Computed values

PET-OMAD-S (machine-learned potential) gives Y2LuSc3Pd6 in Immm an energy of formation of -0.87 eV/atom.